DFT results

HgCd3S3Se (space group R3m) / DFT (PBEsol) / unit cell volume (hexagonal axes, 24 atoms): 616.5 Å³ / volume per atom: 25.69 Å³
YZrCo2Al (space group Imm2) / DFT (PBEsol) / cell volume V: 165.3 Å³ / number of formula units Z: 2
SrPbTi2O6 (space group P4mm) / MACE-MPA-0 (machine-learned potential) / conventional cell volume (Z = 1): 126.2 Å³
Rb3Ta2AsS11 (space group Cc) / PBE0 / unit cell volume: 1909 Å³ / number of formula units Z: 4
rhombohedral perovskite CsGeI3 / PBE+D3 / unit cell volume (hexagonal axes): 651.1 Å³ / number of atoms in the cell: 15
TaTiSi2 (space group R-3m) / DFT (PBE) / unit-cell volume (hexagonal axes): 200.2 Å³ / number of atoms in the cell: 12 / volume per atom: 16.68 Å³
CoPd3Si8 (space group Pm-3m) / DFT (PBEsol) / unit cell volume (12 atoms): 178.6 Å³
Fe2ZrSi2 (space group I4/mmm) / DFT (PBEsol) / unit cell volume: 134.3 Å³ / number of atoms in the cell: 10